HSE06 run on monoclinic Dy1 Na1 Ni1 O6 W1 (P2₁, No. 4) (remark: 4f moments left out) finished: largest sphere-integrated Ni moment magnitude = 1.72 μ_B